Simulation summary

Calculations on AgF₆V in No. 148 (element: Li) with r2SCAN+U yield a mean binding energy of lithium in the interstices of 4.36 eV atom⁻¹, an average Li intercalation voltage of 4.36 V, a ΔV/V0 on Li insertion of 9.8 %, a lithium uptake in atoms per formula unit of 1 and a decomposition energy after filling with lithium (negative if stable) of 26 meV atom⁻¹.

With r2SCAN+U, we obtain for Ni2Co3O8 in R-3m (element: Li) a mean binding energy of lithium in the interstices of 4.31 eV atom⁻¹, an average Li intercalation voltage of 4.31 V, a ΔV/V0 on Li insertion of -0.1 %, a lithium uptake in atoms per formula unit of 1 and a decomposition energy after filling with lithium (negative if stable) of 67 meV atom⁻¹.

With r2SCAN+U, we obtain for F₆FeMg in No. 5 (element: Li) a mean binding energy of lithium in the interstices of 6.67 eV atom⁻¹, an average Li intercalation voltage of 6.67 V, a ΔV/V0 on Li insertion of 3.0 %, a lithium uptake in atoms per formula unit of 1 and a decomposition energy after filling with lithium (negative if stable) of 13 meV atom⁻¹.

Calculations on GdO₆VW in No. 149 (element: Li) with r2SCAN yield a mean binding energy of lithium in the interstices of 1.25 eV atom⁻¹, an average Li intercalation voltage of 1.25 V, a ΔV/V0 on Li insertion of 5.5 %, a lithium uptake in atoms per formula unit of 1 and a decomposition energy after filling with lithium (negative if stable) of 121 meV atom⁻¹.